Calculated properties

compound & space group & case & theory & remark & result \\
\hline
CuIrHf2 & Fm-3m & - & DFT-r2SCAN & - & unscreened plasma energy of free electrons 4.36 eV; lowest plasmon 15.61 eV; plasmonic quality −ε1/ε2 at 633 nm 0.34; sunlight absorbed by an opaque piece 45 %; daylight through a 10 nm film 43 %; mean interband ε2 from 800 to 2500 nm 35 \\
Be12Pd & I4/mmm & - & DFT-r2SCAN & - & unscreened plasma energy of free electrons 4.03 eV; least unscreened plasma energy over polarisations 3.68 eV; lowest plasmon 19.36 eV; sunlight absorbed by an opaque piece 47 %; daylight through a 10 nm film 29 %; width of hyperbolic range 0.00 eV \\
Cu2GeTe2S & Imm2 & - & DFT-r2SCAN & - & mean Bader basin volume (Cu) 15.7 Å³; mean Bader basin volume (Ge) 19.2 Å³; mean Bader basin volume (Te) 33.7 Å³; mean Bader basin volume (S) 24.4 Å³ \\
Ni7Co2Fe3 & Amm2 & neutral Co vacancy (V(Co)), calculated in a cell of 24 atoms & DFT-PBEsol & - & mean outward shift of the defect site's first shell of neighbours -0.023 Å; largest shift of a host atom 0.066 Å \\
amorphous Ge31Sb30Se25Te14 & - & - & r²SCAN+rVV10 & a learned potential made the glass & density 5.405 g/cm³; Young's modulus 29.409 GPa; mean coordination 3.000; mean bond length 2.656 Å; formation energy -0.007 eV/atom \\
Al2In2Cu4S6TeSe & P1 & under 1 GPa pressure & DFT-PBEsol & - & electron effective mass 0.13 m_e \\
CuPd3 & Pm-3m & - & DFT-r2SCAN & - & interband ε2 (0.5 eV) 72; interband ε2 (0.75 eV) 41; interband ε2 (1 eV) 33; interband ε2 (1.25 eV) 27; interband ε2 (1.5 eV) 24; interband ε2 (2 eV) 18 \\
Rh3ZrSc2 & P4/mmm & - & DFT-r2SCAN & - & mean Bader basin volume (Sc) 10.3 Å³; mean Bader basin volume (Zr) 13.1 Å³; mean Bader basin volume (Rh) 22.8 Å³ \\
YbCo3P2 & Pmmn & - & DFT-r2SCAN & - & states at the Fermi level per eV per atom of its element (Yb 5d) 0.28; states at the Fermi level per eV per atom of its element (Yb 4f) 1.41; states at the Fermi level per eV per atom of its element (Co 3d) 0.55; states at the Fermi level per eV per atom of its element (P 3p) 0.18 \\
BaTcO4Br & C2/m & - & r²SCAN+rVV10 & - & calculated least direct gap 1.54 eV \\
FeAgBaF7 & Cc & - & r²SCAN+U & - & Neel temperature 61 K; mean field temperature 171 K; Curie Weiss temperature -173 K; magnon bandwidth 24 meV; fastest magnon speed 7.3 km/s; slowest magnon speed 4.5 km/s \\
Ga2AgLiPo4 & I-4 & - & HSE06+D3 & - & magnetic moment 0.00 μB/atom \\
Mo3WS2Se6 & P-6m2 & - & HSE06+D3(BJ) & - & calculated band gap 0.91 eV \\
hafnon (hafnium orthosilicate) & - & Si vacancy (V(Si)) & DFT-r2SCAN & v_Si(-4) may not be converged; v_Si can rearrange into a lower defect & transition level above valence band (-1/-4) 2.14 eV \\
Se2O & C2 & - & optPBE-vdW & doubtful: it relaxed to a cell whose proportions differ from the given one's by over 8% & lowest optical phonon at the zone centre (negative if imaginary) 115.0 cm⁻¹ \\
Ruddlesden-Popper ZrSr2O4 & - & - & DFT-r2SCAN & - & quadrupole coupling size (Zr) 4.98 MHz; highest NQR line (Zr) 1.49 MHz \\
TiCs3F6 & I4/mmm & - & PBEsol+SOC & - & magnetic moment 0.10 μB/atom \\
beta-gallia & - & N-Ti pair (N(O)–Ti(Ga)) & PBE0 & at or just beyond a band edge in HSE06 & transition level above valence band (0/-1) 4.59 eV; transition level below conduction band (0/-1) 0.32 eV \\
VRb3Cl6 & C2/c & - & DFT-HSE06 & - & sizes of the largest moments within atomic spheres (V) 1.76 μB \\
AgCa2Si & Fm-3m & - & DFT-r2SCAN & - & nearest neighbours (Ca–Ag) 3.13 Å; nearest neighbours (Ca–Si) 3.13 Å \\
Bi3Te4 & R-3m & sheet, 2 ML & DFT (LDA) & - & calculated band gap 0.00 eV \\
Pd5Ba2Si4 & Cmce & - & DFT-r2SCAN & - & permittivity at 633 nm (ε1) -1.4; permittivity at 633 nm (ε2) 13 \\
ZnNb2Ti & P4/mmm & - & DFT-r2SCAN & - & nearest neighbours (Nb–Nb) 2.76 Å; nearest neighbours (Ti–Zn) 2.76 Å \\
InMg2AgS4 & I-42m & - & DFT-HSE06 & - & volume 23.7 Å³/atom \\